the NiRh$_3$ (111) surface (space group No. 221) was studied in RPBE, where its N adsorption energy (RPBE) equals -0.23 eV, its O adsorption energy (RPBE) equals 0.42 eV and its RPBE adsorption energy difference E$_{ads}$(N) − E$_{ads}$(O) equals -0.65 eV. Within RPBE, the (101) surface of LaNiAl (space group Pnma) is found to have a N adsorption energy (RPBE) of -1.30 eV.